Simulation summary

According to r2SCAN+U, orthorhombic chromium tungsten oxide (CrWO4) (Cmmm, No. 65) (at 300 K) has a 3rd-order/2nd-order force ratio in percent for thermal displacements with classical statistics of 13, a four-phonon percentage of the total scattering rate of heat-carrying phonons of 3 and a percentage contribution of tunneling to thermal conductivity of 1.

According to DFT-r2SCAN, rhombohedral SrGeF (R-3m, No. 166) (at 600 K) has a 3rd-order/2nd-order force ratio in percent for thermal displacements with classical statistics of 27, a four-phonon percentage of the total scattering rate of heat-carrying phonons of 11 and a percentage contribution of tunneling to thermal conductivity of 8.

According to r2SCAN+U, CoVO3 (P-1) (at 600 K) has a 3rd-order/2nd-order force ratio in percent for thermal displacements with classical statistics of 22, a four-phonon percentage of the total scattering rate of heat-carrying phonons of 12 and a percentage contribution of tunneling to thermal conductivity of 14.

At the DFT-r2SCAN level, scheelite-type neodymium arsenate (at 600 K) shows a 3rd-order/2nd-order force ratio in percent for thermal displacements with classical statistics of 20, a four-phonon percentage of the total scattering rate of heat-carrying phonons of 6 and a percentage contribution of tunneling to thermal conductivity of 9.

According to DFT-r2SCAN, Na2PtO2 (Immm) (at 600 K) has a 3rd-order/2nd-order force ratio in percent for thermal displacements with classical statistics of 28, a four-phonon percentage of the total scattering rate of heat-carrying phonons of 21 and a percentage contribution of tunneling to thermal conductivity of 3.

At the r2SCAN+rVV10 level, monoclinic Rb2Si2S5 (C2/c, No. 15) (at 300 K) shows a 3rd-order/2nd-order force ratio in percent for thermal displacements with classical statistics of 18, a four-phonon percentage of the total scattering rate of heat-carrying phonons of 16 and a percentage contribution of tunneling to thermal conductivity of 34.

At the DFT-r2SCAN level, 4H-SiC (P63mc) (at 300 K) shows a 3rd-order/2nd-order force ratio in percent for thermal displacements with classical statistics of 10, a four-phonon percentage of the total scattering rate of heat-carrying phonons of 1 and a percentage contribution of tunneling to thermal conductivity of 0.00.

At the DFT-r2SCAN level, rhombohedral CaSnB2S6 (R-3, No. 148) (at 300 K) shows a 3rd-order/2nd-order force ratio in percent for thermal displacements with classical statistics of 18, a four-phonon percentage of the total scattering rate of heat-carrying phonons of 16 and a percentage contribution of tunneling to thermal conductivity of 9.